Simulation summary

| Formula | Symmetry | Case | observed | Functional | Remark | Result |
|---|---|---|---|---|---|---|
| tetragonal LaNiRhSnP | P4/nmm | - | - | r2SCAN meta-GGA | - | C_abs/V of a small sphere in water (400–700 nm) 15 μm²/μm³; C_abs/V of a small sphere in water (700–1350 nm) 5.1 μm²/μm³ |
| tetragonal CaCo2Ge2 (calcium cobalt germanide) | I4/mmm | - | - | LDA+U | - | calculated bandgap 0.00 eV |
| Ti6ZrMoC4 | R3m | - | - | SevenNet-l3i5 (machine-learned potential) | - | V/N 13.7 Å³/atom |
| CuPt-type InGaAs2 | - | - | Ga0.5In0.5As (alloy, F-43m): band gap = 0.72 eV (polycrystal, 300 K, direct, n = 5e16 to 2.5e18 cm-3, photoconductivity) | HSE06 hybrid DFT | - | calculated minimum vertical gap between the valence and conduction bands 0.50 eV; calculated E_g (with SOC) 0.37 eV |
| tetragonal ScZr2InB (scandium zirconium indium boride) | P4/mmm | - | - | r2SCAN meta-GGA | - | abs(C_Q) for Zr 110 MHz; highest ν_NQR(Zr) 32.9 MHz; electric field gradient V_zz at In -0.17 ×10²¹ V/m²; EFG asymmetry (In) 0.00; abs(C_Q) for In 3.12 MHz; highest ν_NQR(In) 0.521 MHz |
| hexagonal TiTa4N6 (titanium tantalum nitride) | P6_322 | - | - | DFT (PBEsol) | - | theoretical density 12.13 g cm⁻³; decomposition energy (negative if stable) -22 meV per atom; density of states at the Fermi energy 0.08 per eV per atom |
| triclinic C4H4O5N | P-1 | - | - | r2SCAN+rVV10 | - | convex hull distance ΔE_hull 157 meV per atom; cohesive energy (E_coh) 5.01 eV/atom; theoretical density 1.90 g cm⁻³ |
| monoclinic Cd2P3I | C2/c | holes | - | HSE06 + SOC | - | thermopower at 600 K for a doping level of 1e+18 cm⁻³ 636 μV/K; thermopower at 600 K for a doping level of 1e+19 cm⁻³ 439 μV/K; thermopower at 600 K for a doping level of 1e+20 cm⁻³ 253 μV/K; thermopower at 600 K for a doping level of 1e+21 cm⁻³ 108 μV/K |
| rhombohedral COTe | R3m | at 1 GPa | - | r2SCAN+D3(BJ) | - | softest optical mode frequency at q = 0 (negative if unstable) 96.05 cm^-1 |
| monoclinic Sr3Au4Si2 (strontium gold silicide) | C2/m | - | - | r2SCAN meta-GGA | - | spectral reflectance R(λ) at 450 nm 54 %; spectral reflectance R(λ) at 550 nm 59 %; spectral reflectance R(λ) at 633 nm 55 %; spectral reflectance R(λ) at 650 nm 56 % |
| monoclinic GeSb3O6(012) surface | P2_1 | - | - | r2SCAN meta-GGA | - | specific surface energy 0.18 J m-2 |
| InGaZnO4 | P2/m | Al on Ga's site next to a vacancy of In, an ordered alloy | - | HSE06 hybrid DFT | Al_Ga–v_In can rearrange into a lower defect | total magnetization for charge state q = -3 0 μ_B |
| trigonal ScCu2YO4 (scandium copper yttrium oxide) | P-3m1 | - | - | DFT (PBEsol) | - | softest optical mode frequency at q = 0 (negative if unstable) 42.51 cm^-1; mean clamped-ion dielectric constant 5.596; n_∞ (orientational average) 2.366; refractive index difference n_e − n_o -0.147 |
| tetragonal Ge7Si | P-4m2 | (001) in-plane biaxial strain of -0.8% | - | DFT (PBEsol) | - | energy relative to the unstrained structure 1.154 meV per atom; average in-plane normal stress (+ tensile, − compressive) -1.052 GPa |
| tetragonal Pd2PtSn intermetallic | P4/mmm | (001) in-plane biaxial strain of -3% | - | HISS | - | softest optical mode frequency at q = 0 (negative if unstable) 85.52 cm^-1 |
| trigonal NaTaTeO6 | P-31c | - | - | r2SCAN meta-GGA | - | abs(C_Q) for Ta 1380 MHz; highest ν_NQR(Ta) 296 MHz; electric field gradient V_zz at Te 1.20 ×10²¹ V/m²; EFG asymmetry (Te) 0.00; electric field gradient V_zz at O 9.25 ×10²¹ V/m²; EFG asymmetry (O) 0.23 |
| tetragonal La2PdZnAs2O2 | P-4m2 | - | - | r2SCAN meta-GGA | - | softest optical mode frequency at q = 0 (negative if unstable) 55.56 cm^-1 |
| tetragonal Ca5Zn3 intermetallic | I4/mcm | Zn 2p core level, reference: zinc, in space group 194 | - | r2SCAN meta-GGA | - | binding energy relative to the Fermi level 1021.19 eV; shift in binding energy -0.61 eV; initial-state term of the binding energy shift ΔE_B -0.39 eV; screening contribution to the core-level shift -0.22 eV |
| orthorhombic Y2Si3 (yttrium silicide) | Imm2 | - | - | rSCAN | - | electronic DOS in a window of about ±0.2 eV centered on the Fermi energy 0.295 states/eV per atom |
| cubic AlPuF6 (aluminum plutonium fluoride) | Fm-3m | - | - | r2SCAN meta-GGA | - | E_form -3.94 eV/atom |
| ε1-Cu3Ge(010) surface | - | top layer CuGe, then 2 Cu | Cu3Ge (ε1 (orthorhombic), Pmmn): work function = 4.47 eV (film, epitaxial on c-plane sapphire, twinned, average over surface, KPFM) | r2SCAN meta-GGA | - | work function Φ 4.53 eV |
| EuSnBr4 | R-3m | - | - | HSE06 hybrid DFT | - | calculated minimum vertical gap between the valence and conduction bands 1.69 eV |
| rhombohedral K6NpO6 (potassium neptunium oxide) | R-3 | - | - | r2SCAN meta-GGA | - | electron effective mass in the ab plane 5.9 mₑ; c-axis electron effective mass 12 mₑ |
| La2Pd2O5(110) (P4_2/m) on an AlP(110) (F-43m) substrate | - | - | - | r2SCAN+rVV10 | - | work of separation 1.32 J m-2; shortest nearest-neighbor distance across the interface 1.67 angstrom; interface dipole potential step ΔV -1.73 eV |
| monoclinic TaWMo2Se8 (tantalum tungsten molybdenum selenide) | Cm | neutral Mo antisite on the Se site (Mo_Se) (site 8 of 8), 24-atom host supercell | - | optB88-vdW | - | electronic DOS in a window of about ±0.4 eV centered on the Fermi energy 0.133 states/eV per atom |
| tetragonal YbNbO4 (ytterbium niobium oxide) | I4_1/amd | - | - | r2SCAN meta-GGA | - | V/N 13.9 Å³/atom |
| cubic LiRhAl2 intermetallic | Fm-3m | (111) surface plane | - | r2SCAN+rVV10 | - | specific surface energy 1.55 J m-2 |
| rhombohedral Cd2Ga2O5 (cadmium gallium oxide) | R3m | in the unit cell of Cd2In2O5 | - | HSE06 hybrid DFT | - | calculated bandgap 1.24 eV |
| tetragonal Na4IrO4 (sodium iridium oxide) | I4/m | - | - | r2SCAN meta-GGA | - | hole effective mass in the ab plane 4.7 mₑ; m_h* (∥ c) 41 mₑ |
| triclinic Ba4VN4 (barium vanadium nitride) | P-1 | electrons | - | HSE06 + SOC | - | thermopower at 600 K for a doping level of 1e+18 cm⁻³ -51 μV/K; thermopower at 600 K for a doping level of 1e+19 cm⁻³ -272 μV/K; thermopower at 600 K for a doping level of 1e+20 cm⁻³ -263 μV/K; thermopower at 600 K for a doping level of 1e+21 cm⁻³ -98 μV/K |
| TmMg2 Laves phase | - | - | - | r2SCAN meta-GGA | - | interband ε_2 at 3 eV 9.2; interband ε_2 at 5 eV 4.8 |
| L12 Pt3In | Pm-3m | Mo substituting for In, 1 in 8 | - | vdW-DF3-opt1 | - | electronic DOS in a window of about ±0.4 eV centered on the Fermi energy 0.607 states/eV per atom |